Calculated properties

Sc2Mn2GeSiC in Cm by r2SCAN (remark: metallic, and in good metals electrons carry most of the heat) → bulk-to-shear modulus ratio 1.58, longitudinal sound velocity 6.23 km s⁻¹, vt 3.65 km s⁻¹, average elastic wave velocity vm 4.05 km s⁻¹, Debye temperature 490 K, minimum lattice thermal conductivity 1.2 W m⁻¹ K⁻¹